First-principles data

Calculations on lithium metavanadate (LiVO₃) [Pca2₁, #29] with r2SCAN+U yield a total magnetic moment of 0.00 μB per formula unit.

Calculations on Be₂Si₂AsP₃ [C2, #5] with DFT (r2SCAN) yield a total magnetic moment of 0.00 μB per formula unit.

Calculations on Pd₆Te [R3̄m, #166] with DFT (r2SCAN) yield a total magnetic moment of 0.00 μB per formula unit.

With hybrid DFT (HSE06), we obtain for TmAl₃C₃ [P6₃/mmc, #194] (remark: 4f moments left out) a total magnetic moment of 0.00 μB per formula unit.

With DFT (PBEsol), we obtain for C1b MnRhSb a total magnetic moment of 3.23 μB per formula unit.

With DFT (PBE), we obtain for ReTiMo₂Te₈ [Pmm2, #25] a total magnetic moment of 0.17 μB per formula unit.

With r2SCAN+U, we obtain for Sr2PbFeO6 [I4/m] a total magnetic moment of 0.00 μB per formula unit.

With r2SCAN+rVV10, we obtain for InClF₂ [Cmcm, #63] a total magnetic moment of 0.00 μB per formula unit.